First-principles data

ZrIBr in C2/m
functional: HSE06
calculated Eg^dir: 0.96 eV

K2CrO3 in Cmc21
functional: HSE06
calculated Eg^dir: 2.85 eV

Cu4TiS4 in I-42m
functional: r²SCANh
calculated Eg^dir: 2.57 eV
ρ: 4.60 g/cm3

Au2O3 in Fdd2
functional: r2SCAN
calculated Eg^dir: 1.58 eV
calculated band gap in the presence of spin-orbit coupling: 1.28 eV

Cu2MgGeTe4 in Pmn2_1
functional: HSE06
calculated Eg^dir: 1.10 eV

cesium strontium tin selenide Cs2SrSn4Se10 in P1
functional: HSE06
calculated Eg^dir: 2.21 eV

sodium silver bismuth telluride NaAgBi2Te4 in Imma
functional: HSE06
calculated Eg^dir: 1.22 eV

thallium niobium telluride Tl3NbTe4 in I-43m
functional: HSE06
calculated Eg^dir: 1.82 eV